Computed values

At the DFT (r2SCAN) level, Ti2ZnO (space group Cmcm) shows a net magnetic moment of 0.00 μB/formula unit. According to DFT (PBEsol), Nb2Ag2Hg7Pb5S4 (space group P3m1) has a net magnetic moment of 0.00 μB/formula unit. At the r²SCAN+rVV10 level, TlBiTe2 (space group R-3m) shows a net magnetic moment of 0.00 μB/formula unit. According to r²SCAN+rVV10, Sb16Te3 (space group R-3m) has a net magnetic moment of 0.00 μB/formula unit. At the r²SCAN+U level, orthorhombic CaZrO3 (space group Pnma) shows a net magnetic moment of 0.00 μB/formula unit. At the rev-vdW-DF2 level, Al2TiTe4 (space group R3m) shows a net magnetic moment of 0.00 μB/formula unit. At the HSE03 level, Pd6NiBi (space group P4/mmm) (remark: doubtful: the run may have ended in a false, metastable or unconverged electronic or spin state; another spin order may be lower) shows a net magnetic moment of 2.22 μB/formula unit. At the DFT (PBEsol) level, AuCo4Al5 (space group Cm) (remark: another spin order may be lower) shows a net magnetic moment of 1.17 μB/formula unit. According to HSE12s, WVO4 (space group Pmn2_1) (remark: doubtful: the k-mesh, or the interpolation on it, may be too coarse; another spin order may be lower) has a net magnetic moment of 2.09 μB/formula unit. At the DFT (r2SCAN) level, CoHF3·H2O (space group P1) shows a net magnetic moment of 0.00 μB/formula unit. At the hybrid DFT (HSE06) level, CsY3Cu2Te6 (space group C2/m) shows a net magnetic moment of 0.00 μB/formula unit. At the DFT (r2SCAN) level, Sr2Fe3As2O2 (space group I4/mmm) shows a net magnetic moment of 0.00 μB/formula unit. At the DFT (r2SCAN) level, Ag2MnZrSe4 (space group Fmm2) shows a net magnetic moment of 0.00 μB/formula unit. At the DFT (r2SCAN) level, MnPd2Sn (space group Fm-3m) shows a net magnetic moment of 4.37 μB/formula unit. According to DFT (r2SCAN), Ba4InO (space group I41/a) has a net magnetic moment of 0.92 μB/formula unit. According to DFT (r2SCAN), TaFeAs (space group Pnma) has a net magnetic moment of 0.00 μB/formula unit. According to DFT (r2SCAN), RuPtSn2 (space group P-3m1) has a net magnetic moment of 0.00 μB/formula unit. According to DFT (PBE), NiHfTa2O8 (space group P2) (remark: other calculations of this phase find no net moment) has a net magnetic moment of 2.00 μB/formula unit. According to r²SCAN+rVV10, BaAg2As4 (space group I4/mmm) has a net magnetic moment of 0.00 μB/formula unit. According to DFT (PBEsol), Ni3Pt2Ag (space group Cm) (remark: another spin order may be lower) has a net magnetic moment of 2.48 μB/formula unit. At the DFT (r2SCAN) level, Ni3PtAl4 (space group P4/mmm) shows a net magnetic moment of 0.00 μB/formula unit. According to DFT (r2SCAN), FeNiAl2 (space group P4/mmm) has a net magnetic moment of 0.00 μB/formula unit. According to DFT (r2SCAN), Ca8In2Sn (space group C2/m) has a net magnetic moment of 1.46 μB/formula unit. According to DFT (PBEsol), Fe7Ni (space group Cmmm) (remark: another spin order may be lower) has a net magnetic moment of 15.90 μB/formula unit.